Formula, Symmetry, Method, Remark, Energy of mixing from TaRu3Si2 and TaPd3Si2 in the P4/mmm structure [meV/atom]
RuPd5Ta2Si4, "I4/mmm, #139", PBEsol, doubtful: the cell and its end members may not have kept one structure, 19.15